DFT results

crystal & space group & method & bulk modulus [GPa] \\
\hline
Ca2Ag3Sn2 & C2/m & DFT-r2SCAN & 56 \\
KSbS$_{2}$ & P2$_{1}$/c, no. 14 & DFT-PBEsol & 12 \\
Y$_{2}$AsSe & I4$_{1}$/amd, no. 141 & DFT-r2SCAN & 82 \\
Pt$_{3}$Sr$_{2}$O$_{9}$ & I23, no. 197 & DFT-r2SCAN & 72 \\